Cr1 Pu1 S3 (Pnma) | r2SCAN meta-GGA | distance between the nearest chromium and sulfur atoms 2.37 Å | distance between the nearest plutonium and sulfur atoms 2.92 Å
Rb2CaPuO6 (Fm-3m) | r2SCAN meta-GGA | distance between the nearest plutonium and oxygen atoms 1.97 Å | distance between the nearest calcium and oxygen atoms 2.35 Å | distance between the nearest rubidium and oxygen atoms 3.06 Å
CuV3O8 (P-1) | r2SCAN meta-GGA | distance between the nearest vanadium and oxygen atoms 1.65 Å | distance between the nearest copper and oxygen atoms 1.91 Å
C$_{18}$H$_8$Ag$_3$N$_3$O$_3$ (C2/c) | r²SCAN+rVV10 | distance between the nearest carbon and hydrogen atoms 1.08 Å | distance between the nearest carbon and nitrogen atoms 1.16 Å | shortest C–C distance 1.24 Å | distance between the nearest oxygen and nitrogen atoms 1.24 Å | distance between the nearest silver and carbon atoms 2.07 Å
Ba2Te3O8 (C2/c) | r²SCAN+rVV10 | distance between the nearest tellurium and oxygen atoms 1.85 Å | distance between the nearest barium and oxygen atoms 2.60 Å
ordered Ba$_{0.75}$Sr$_{0.25}$F$_2$ (I4/mmm) | r2SCAN meta-GGA | distance between the nearest strontium and fluorine atoms 2.55 Å | distance between the nearest barium and fluorine atoms 2.67 Å
O13 Pb6 Sb2 (Imm2) | r2SCAN meta-GGA | distance between the nearest antimony and oxygen atoms 1.98 Å | distance between the nearest lead and oxygen atoms 2.13 Å
Ga3 Mn2 (P$\bar{3}$m1) | r2SCAN meta-GGA | distance between the nearest manganese and gallium atoms 2.53 Å
BaErCuTe2Se (Cmcm) | r²SCAN+rVV10 | distance between the nearest copper and selenium atoms 2.53 Å | distance between the nearest copper and tellurium atoms 2.61 Å | distance between the nearest erbium and selenium atoms 2.84 Å | distance between the nearest barium and selenium atoms 3.29 Å
Hf1 Mn1 Si2 (Immm) | r2SCAN meta-GGA | shortest Si–Si distance 2.34 Å | distance between the nearest manganese and silicon atoms 2.36 Å | distance between the nearest hafnium and silicon atoms 2.71 Å
Br8 Fe2 K1 Li1 (P$\bar{3}$) | r²SCAN+U+rVV10 | distance between the nearest iron and bromine atoms 2.35 Å | distance between the nearest lithium and bromine atoms 2.71 Å | distance between the nearest potassium and bromine atoms 3.74 Å
Ga1 La5 Te4 (I4/m) | r²SCAN+rVV10 | distance between the nearest lanthanum and gallium atoms 3.07 Å | distance between the nearest lanthanum and tellurium atoms 3.22 Å
Er4PdGa12 (Im-3m) | r2SCAN meta-GGA | distance between the nearest palladium and gallium atoms 2.53 Å | shortest Ga–Ga distance 2.74 Å | distance between the nearest erbium and gallium atoms 3.01 Å
Co1 Pt1 Te4 (P2/m) | r²SCAN+rVV10 | distance between the nearest cobalt and tellurium atoms 2.55 Å | distance between the nearest platinum and tellurium atoms 2.67 Å
Co1 O8 Rb1 Ru2 (C2/m) | r²SCAN+U | distance between the nearest ruthenium and oxygen atoms 1.73 Å | distance between the nearest cobalt and oxygen atoms 1.99 Å | distance between the nearest rubidium and oxygen atoms 2.95 Å
ScMg2Sn (P4/mmm) | r2SCAN meta-GGA | shortest Mg–Mg distance 3.08 Å | distance between the nearest scandium and tin atoms 3.08 Å
Al1 Si3 W2 (P4mm) | r2SCAN meta-GGA | distance between the nearest tungsten and silicon atoms 2.58 Å | distance between the nearest aluminum and silicon atoms 2.65 Å
Br1 Gd1 S1 (P2$_1$/c) | r²SCAN+rVV10 | distance between the nearest gadolinium and sulfur atoms 2.74 Å | distance between the nearest gadolinium and bromine atoms 2.94 Å
Ag3 Cl1 O4 S1 (P$\bar{4}$3m) | r2SCAN meta-GGA | distance between the nearest sulfur and oxygen atoms 1.49 Å | distance between the nearest silver and chlorine atoms 2.60 Å
F6 Li1 Si1 Tl1 (P312) | r2SCAN meta-GGA | distance between the nearest silicon and fluorine atoms 1.70 Å | distance between the nearest lithium and fluorine atoms 2.02 Å | distance between the nearest thallium and fluorine atoms 2.78 Å
Al1 Cu1 Nb1 (I4mm) | r2SCAN meta-GGA | distance between the nearest copper and aluminum atoms 2.51 Å | distance between the nearest niobium and copper atoms 2.76 Å
RbNi(CN)2Br (I4/mmm) | r2SCAN meta-GGA | distance between the nearest carbon and nitrogen atoms 1.16 Å | distance between the nearest nickel and carbon atoms 1.83 Å | distance between the nearest nickel and nitrogen atoms 2.01 Å | distance between the nearest nickel and bromine atoms 2.63 Å | distance between the nearest rubidium and bromine atoms 3.54 Å
Cu1 Mn3 O8 (R$\bar{3}$m) | r²SCAN+U+rVV10 | distance between the nearest manganese and oxygen atoms 1.90 Å | distance between the nearest copper and oxygen atoms 1.92 Å
Pd3Pt3Ag2 (C2/m) | r2SCAN meta-GGA | shortest Pt–Pt distance 2.64 Å | shortest Ag–Ag distance 2.78 Å | distance between the nearest palladium and platinum atoms 2.78 Å
KLi2Bi3Se6 (C2/m) | r²SCAN+rVV10 | distance between the nearest lithium and selenium atoms 2.72 Å | distance between the nearest bismuth and selenium atoms 2.78 Å | distance between the nearest potassium and selenium atoms 3.09 Å
Ga2 Mn1 S4 (Pm) | r2SCAN meta-GGA | distance between the nearest gallium and sulfur atoms 2.19 Å | distance between the nearest manganese and sulfur atoms 2.39 Å
Al1 Mn1 Pd3 (Cmcm) | r2SCAN meta-GGA | distance between the nearest palladium and aluminum atoms 2.56 Å | distance between the nearest manganese and palladium atoms 2.59 Å
La2Al3Sn (Pmm2) | r2SCAN meta-GGA | shortest Al–Al distance 2.54 Å | distance between the nearest aluminum and tin atoms 2.66 Å | distance between the nearest lanthanum and aluminum atoms 3.36 Å
Al5 Co1 Mg1 (P4/mmm) | r2SCAN meta-GGA | distance between the nearest cobalt and aluminum atoms 2.43 Å | shortest Al–Al distance 2.58 Å | distance between the nearest magnesium and aluminum atoms 2.87 Å
H6 K2 N3 Na1 (P4$_2$/m) | r2SCAN meta-GGA | distance between the nearest nitrogen and hydrogen atoms 1.02 Å | distance between the nearest sodium and nitrogen atoms 2.34 Å | distance between the nearest potassium and nitrogen atoms 2.87 Å
Fe1 Ge1 Zr2 (P2$_1$/m) | r2SCAN meta-GGA | distance between the nearest iron and germanium atoms 2.56 Å | distance between the nearest zirconium and iron atoms 2.67 Å
Bi1 O2 Y2 (I4/mmm) | r2SCAN meta-GGA | distance between the nearest yttrium and oxygen atoms 2.22 Å | distance between the nearest yttrium and bismuth atoms 3.56 Å